First-principles data

Calculations on rhombohedral TiNb2Ru4Al (#160) (R3m ordering, 25% unlike pairs) with r2SCAN+SOC (remark: doubtful: it includes the strain energy of another functional's geometry) yield an energy difference ΔE with respect to the R-3m arrangement having 100% dissimilar-atom pairs of 10.92 meV/atom.

Calculations on triclinic Co(AsF6)2 (#2) with r2SCAN+U+rVV10 yield a fluorine 2p occupation number per atom of 5.5 and an occupied F 2p band center relative to the valence band maximum of -3.35 eV.

With r²SCAN, we obtain for tetragonal Zr2Pt (#140) a shear modulus of 26.5 GPa, an E of 75.1 GPa, a Poisson coefficient of 0.42, a mass per unit volume of 10.3 g cm⁻³, a bulk modulus of 148 GPa and a universal anisotropic index of 3.6.

Calculations on monoclinic Mo2Te3Se (#6) with r2SCAN+rVV10 yield a net magnetization of 0.00 μB/atom.